compound & symmetry & theory & volume-specific absorption cross-section σ_abs/V of a small sphere in H₂O (400–700 nm) [μm²/μm³] & volume-specific absorption cross-section σ_abs/V of a small sphere in H₂O (700–1350 nm) [μm²/μm³] \\
\hline
Fe4Al3 & I4/mmm & r2SCAN meta-GGA & 15 & 4.2 \\
Cu₃TiTe₄ & P4̄3m & r2SCAN+rVV10 & 12 & 3.9 \\
Zr₂NbAl & P4/mmm & r2SCAN meta-GGA & 12 & 5.4 \\
Cu3Zn & Pm-3m & r2SCAN meta-GGA & 29 & 0.70 \\
SmPd₂As₂ & I4/mmm & r2SCAN meta-GGA & 18 & 6.4 \\
Ru2TaSn & I4/mmm & r2SCAN meta-GGA & 5.4 & 3.8 \\
Ba3In4Bi2 & C2/m & r2SCAN+rVV10 & 14 & 4.5 \\
Ta2W3 & P4/mmm & r2SCAN meta-GGA & 13 & 4.6 \\
PdAu₃Zn₄ & Pmma & r2SCAN meta-GGA & 26 & 0.87 \\
Ba₂AgSi₃ & Fmmm & r2SCAN meta-GGA & 11 & 5.8 \\
SrMgAl & Pnma & r2SCAN meta-GGA & 20 & 5.3 \\
Mo3Ru & Pm-3n & r2SCAN meta-GGA & 8.3 & 2.6 \\
SrPd₉Al₂ & I4₁/amd & r2SCAN meta-GGA & 17 & 6.8 \\
CaAu₈Sn₂ & Immm & r2SCAN meta-GGA & 18 & 3.2 \\
BaMg2Zn & Cmcm & r2SCAN meta-GGA & 21 & 6.1 \\
Ca₄Ir₇As₆ & Im3̄m & r2SCAN meta-GGA & 12 & 4.5 \\
CsCl-type ScMg & - & r2SCAN meta-GGA & 24 & 7.1 \\
LaScZn₁₇ & R3m & r2SCAN meta-GGA & 9.1 & 3.9 \\
Sc₄GaSiC₂ & P6̄m2 & r2SCAN meta-GGA & 22 & 5.3 \\
Pd4Si & Cmmm & r2SCAN meta-GGA & 18 & 6.2 \\
SrNiAl₃ & Pnma & r2SCAN meta-GGA & 14 & 6.5 \\
SrPd₄Si₄ & I4/m & r2SCAN meta-GGA & 9.6 & 3.5 \\
Sr₂Ca₆P & Fm3̄m & r2SCAN meta-GGA & 47 & 14 \\
LaAg₂Al₁₀ & Fmmm & r2SCAN meta-GGA & 8.4 & 1.9 \\